Computed values

2H-elemental silver; PET-OMat-S (machine-learned potential); unit cell volume: 35.70 Å³; number of atoms in the cell: 2; volume per atom: 17.85 Å³
Tb4GaSbS9 (Aea2); hybrid DFT (HSE06); volume of the unit cell: 2653 Å³; number of formula units Z: 8
Sc₂InAlN₄ (C2/m); PET-OMat-S+D3(BJ) (machine-learned potential); cell volume V: 173.9 Å³; number of formula units Z: 2
MgCd₃Te₃Se (R3m); DFT (r2SCAN); cell volume (hexagonal axes): 794.2 Å³; number of atoms in the cell: 24
PdPtGeSi (Pm); DFT (PBE); conventional cell volume (8 atoms): 128.0 Å³
ScRu₆P₄ (P6̄m2); DFT (r2SCAN); volume of the conventional unit cell: 149.9 Å³; number of atoms in the cell: 11; volume per atom: 13.63 Å³
Cu₃Zn(P₂O₇)₂ (P1); r2SCAN+U; cell volume: 245.7 Å³; number of formula units Z: 1
CsHgBrCl₂ (P2₁/m); PET-MAD-S 1.6 (machine-learned potential); unit cell volume (10 atoms): 418.6 Å³; volume per atom: 41.86 Å³
ScRuNiIn (F4̄3m); DFT (r2SCAN); unit-cell volume: 252.0 Å³; number of atoms in the cell: 16; volume per atom: 15.75 Å³
Cu₅Sn₄ (I4/mmm); DFT (r2SCAN); unit cell volume (Z = 2): 319.5 Å³
CsGaTe₂ (C2/c); vdW-DF-cx; volume of the unit cell: 2476 Å³; number of formula units Z: 16
NaAcPb2S4 (I4/mmm); DFT (PBEsol); unit cell volume: 414.9 Å³; number of atoms in the cell: 16
BAl₆P₆As (R3m); B3LYP; volume of the conventional unit cell (hexagonal axes, 42 atoms): 844.6 Å³
Ga₄O₃ (P1); DFT (r2SCAN); unit cell volume (14 atoms): 209.0 Å³
RbTlF₂ (Amm2); hybrid DFT (HSE06); unit cell volume: 196.4 Å³; number of atoms in the cell: 8
15R-zinc(II) sulfide (R3m); DFT (r2SCAN); volume of the conventional unit cell (hexagonal axes): 587.5 Å³; number of formula units Z: 15